Simulation summary

r2SCAN+rVV10 gives Bi3InSe6 (space group P21/m) a cell volume V (Z = 2) of 569.0 Å³.
r2SCAN+rVV10 gives Pt2Ga2Al (space group P-4c2) a cell volume V of 319.4 Å³, a number of formula units Z of 4 and a volume per atom of 15.97 Å³.
r2SCAN+rVV10 predicts that In2Ge2O5 (space group P-3m1) has a cell volume V (Z = 1) of 119.6 Å³ and a volume per atom of 13.29 Å³.
DFT (PBEsol) gives CoNiSn4 (space group R-3m) a cell volume V (hexagonal axes) of 348.4 Å³ and a number of atoms in the cell of 18.